DFT results

| Formula | Space group | Functional | Density ρ [g/cm³] | E_coh per atom [eV atom⁻¹] |
|---|---|---|---|---|
| NiCoSe2 | P4/nmm | r2SCAN | 6.01 | 3.83 |